Calculated properties

1. B2 RhAl: PET-OMat-S (machine-learned potential) unit cell volume 27.02 Å³, number of atoms in the cell 2
2. cubic TiF₂ (Fm-3m): r²SCAN+rVV10 unit cell volume (Z = 4) 133.7 Å³
3. tetragonal LaCoSi₃ (I4mm): r2SCAN meta-GGA unit cell volume (10 atoms) 167.4 Å³
4. monoclinic ordered Ga₀.₅Al₀.₅Cl₃ (Cm): r²SCAN+D4 unit cell volume (16 atoms) 462.9 Å³, volume per atom 28.93 Å³
5. monoclinic Co₄VO₆(PO₄) (C2): r²SCAN+U unit cell volume (Z = 2) 362.2 Å³
6. cubic K₄Br₃Cl (Pm-3m): PBEsol+D3 unit cell volume 268.5 Å³, number of formula units Z 1
7. trigonal ZrCu₂P₂ (P-3m1): r2SCAN meta-GGA unit cell volume (5 atoms) 76.90 Å³
8. cubic PtSi₂ (Fm-3m): GAM unit cell volume (12 atoms) 187.1 Å³, volume per atom 15.59 Å³
9. LiVSb2O7 (P-1): r²SCAN+U unit cell volume 249.9 Å³, number of formula units Z 2, volume per atom 11.36 Å³
10. trigonal VNbMo₄ (P-3m1): OFR2 unit cell volume (Z = 1) 92.24 Å³
11. GdAgO (P4/nmm): MACE-MPA-0 (machine-learned potential) unit cell volume (Z = 2) 116.3 Å³
12. CsIrTe2 (R-3m): GGA-PBEsol unit cell volume (hexagonal axes, Z = 3) 358.4 Å³
13. rhombohedral RaBaAu (R3m): r2SCAN meta-GGA unit cell volume (hexagonal axes) 470.9 Å³, number of atoms in the cell 9, volume per atom 52.32 Å³
14. orthorhombic Y₃Ag₄Zn₄ (Immm): r2SCAN meta-GGA unit cell volume 444.2 Å³, number of atoms in the cell 22, volume per atom 20.19 Å³
15. monoclinic Ta₂Au₂Ge (P2₁/m): r2SCAN meta-GGA unit cell volume (40 atoms) 684.4 Å³
16. orthorhombic Hf₄SeS (Amm2): GGA-PBEsol unit cell volume 234.6 Å³, number of formula units Z 2
17. Ge4SnSTe4 (R-3m): r2SCAN meta-GGA unit cell volume (hexagonal axes, 30 atoms) 783.3 Å³
18. orthorhombic ZnAlON (Pmc2₁): r2SCAN meta-GGA unit cell volume (8 atoms) 88.80 Å³, volume per atom 11.10 Å³
19. tetragonal ordered AlP₀.₅As₀.₅ (P-4m2): SevenNet-0 (machine-learned potential) unit cell volume 88.44 Å³, number of atoms in the cell 4
20. rhombohedral ZrNb(PO₄)₃ (R3c): r2SCAN meta-GGA unit cell volume (hexagonal axes, 102 atoms) 1514 Å³, volume per atom 14.84 Å³
21. tetragonal VSn₂ (I4/mcm): r2SCAN meta-GGA unit cell volume (12 atoms) 241.4 Å³
22. tetragonal FeCo₄Zn₃ (P4/mmm): r2SCAN meta-GGA (remark: doubtful) unit cell volume 93.68 Å³, number of atoms in the cell 8
23. Li2NbAsO6 (R3): GGA-PBEsol unit cell volume (hexagonal axes) 308.6 Å³, number of formula units Z 3
24. monoclinic MgSbS₂Br (C2/m): r²SCAN+rVV10 unit cell volume 463.6 Å³, number of formula units Z 4
25. rhombohedral VPt₂Al₃ (R-3m): r2SCAN meta-GGA unit cell volume (hexagonal axes) 569.5 Å³, number of formula units Z 6
26. tetragonal K₄MnSbCl₃ (P4/nmm): GGA-PBE unit cell volume 574.4 Å³, number of formula units Z 2, volume per atom 31.91 Å³
27. CdZn5O6 (Cm): GGA-PBE unit cell volume 314.5 Å³, number of formula units Z 2
28. trigonal PdTe₂ (P-3m1): r²SCAN+rVV10 unit cell volume (3 atoms) 73.59 Å³, volume per atom 24.53 Å³
29. YNi3 (Pm-3m): GGA-PBEsol unit cell volume (Z = 1) 54.60 Å³
30. orthorhombic Ti₂Nb₄ReBi (Pmmm): r2SCAN meta-GGA unit cell volume 143.0 Å³, number of formula units Z 1
31. tetragonal CuSn₃O₄ (P4/mmm): rev-vdW-DF2 unit cell volume 125.7 Å³, number of atoms in the cell 8
32. orthorhombic Zn₈SbO₉F₃ (Imm2): HSE06 hybrid DFT unit cell volume 961.0 Å³, number of atoms in the cell 84